Calculated properties

Crystal  Symmetry  Method  Result
Ba₂CdP₂  Ibam  PBEsol  cell volume V 594.8 Å³; number of atoms in the cell 20
PbHfS₃  Pnma  SevenNet-l3i5 (machine-learned potential)  cell volume V (Z = 4) 495.6 Å³
CuO  P4₂/mmc  PBE  cell volume V 44.77 Å³; number of formula units Z 2
TlPb₆BiNiSi₆O₂₁  R3c  r2SCAN  cell volume V (hexagonal axes, 216 atoms) 3199 Å³; volume per atom 14.81 Å³
Tc₂Al₂Ge  P3m1  r2SCAN  cell volume V 80.75 Å³; number of formula units Z 1
Mg₄CdTl₃  P4/mmm  r2SCAN  cell volume V 185.3 Å³; number of formula units Z 1
ScMo2Al2In2  Imm2  MS0  cell volume V 254.9 Å³; number of formula units Z 2
Fe4TeSO12  Cmmm  PBEsol  cell volume V (Z = 2) 337.4 Å³
NiCr2S4  C2/m  r2SCAN  cell volume V (14 atoms) 225.7 Å³
CuSi  Immm  r2SCAN  cell volume V 110.6 Å³; number of atoms in the cell 8
HgPbSSe  P3m1  PBEsol  cell volume V (Z = 1) 126.9 Å³; volume per atom 31.73 Å³
YbPdAg₄  F4̄3m  PBEsol  cell volume V (Z = 4) 441.4 Å³; volume per atom 18.39 Å³